At the r²SCAN level, Ca2PdAgP2 (space group P-6m2) (remark: doubtful) shows a resistivity from phonons at 300 K (along c) of 4654 μΩ cm. At the r²SCAN level, B2 VRu (space group Pm-3m) shows a computed band gap of 0.0 eV. In experiments on VRu (Pm-3m), the band gap is 0 eV (CsCl type, a metal, no gap). According to r²SCAN, Ba3CuPtO6 (space group C2/c) has a distance to the next valence band of its spin of 0.06 eV. According to r²SCAN, Rb3NpO4 (space group P2/c) has a magnetisation of 0.15 T. According to r²SCAN+rVV10, C19H12BrN (space group P-1) has an energy above hull of 218 meV/atom, a cohesive energy of 5.45 eV/atom and a density of 1.70 g/cm³. According to r²SCAN+rVV10, Ge2Ta2O7 (space group Cmc21) has an energy of formation of -2.3 eV/atom. According to r²SCAN shifted to the HSE06 gap, Zn4TeSe2S (space group I-42m) has a refractive index at long wavelengths of 2.50, an electronic permittivity of 6.27, a refractive index at 589 nm of 2.68, a birefringence at long wavelengths of 0.003, a birefringence at 589 nm of 0.015 and an onset of direct absorption at 1 per μm of 2.50 eV. According to r²SCAN+rVV10 with HSE06 band edges, the hexagonal WSe2(0001)/trigonal Ge2Sb2Te5(0001) interface has a valence offset (film less substrate) of -0.301 eV and a conduction offset (film less substrate) of 0.782 eV. According to LDA (VWN), Au9ZnGa2 (space group P4/mmm) has a density of states within about 0.4 eV of the Fermi level of 0.386 states/eV per atom. At the r²SCAN level, double perovskite Y2CoRuO6 shows a mean spins with what they induce (Co) of 2.89 μB and a mean spins with what they induce (Ru) of 1.91 μB. According to r²SCAN+U, 8H hexagonal perovskite Ba2CrTaO6 has a field gradient Vzz (Cr) of -0.99 ×10²¹ V/m², a field gradient's asymmetry (Cr) of 0.01, a quadrupole coupling size (Cr) of 3.58 MHz, a highest NQR line (Cr) of 1.79 MHz, a field gradient Vzz (Ta) of 4.33 ×10²¹ V/m² and a field gradient's asymmetry (Ta) of 0.01. At the HSE06+D3(BJ) level, BiSbS2F2 (space group Pmn21) shows a computed band gap of 2.4 eV.